{"compound": "Ga2Al3PSb3As", "space_group": "C2", "method": "DFT-PBEsol", "remark": "doubtful: it relaxed to a cell whose proportions differ from the given one's by over 8%", "unit cell volume [Å³]": 1032, "number of atoms in the cell": 40}
{"compound": "Sc2TiN3", "space_group": "P-3m1", "method": "MACE-MPA-0 (machine-learned potential)", "unit cell volume (Z = 1) [Å³]": 64.63}
{"compound": "IrPtAg2", "space_group": "P4/mmm", "method": "RPBE", "unit cell volume [Å³]": 67.01, "number of formula units Z": 1, "volume per atom [Å³]": 16.75}
{"compound": "Fe3Si", "space_group": "Fm-3m", "method": "DFT-PBEsol", "unit cell volume [Å³]": 169.0, "number of atoms in the cell": 16, "volume per atom [Å³]": 10.56}
{"compound": "TlNpVCl6", "space_group": "P-31c", "method": "r2SCAN+U+rVV10", "unit cell volume [Å³]": 541.3, "number of formula units Z": 2}
{"compound": "KAsO3", "space_group": "C2221", "method": "DFT-HSE06", "unit cell volume [Å³]": 363.2, "number of formula units Z": 4, "volume per atom [Å³]": 18.16}
{"compound": "Pb5SnSTeSe4", "space_group": "Cm", "method": "MACE-MPA-0 (machine-learned potential)", "unit cell volume (24 atoms) [Å³]": 730.4, "volume per atom [Å³]": 30.44}
{"compound": "BaZn2Ti2O7", "space_group": "Imm2", "method": "DFT-r2SCAN", "unit cell volume (Z = 2) [Å³]": 303.1}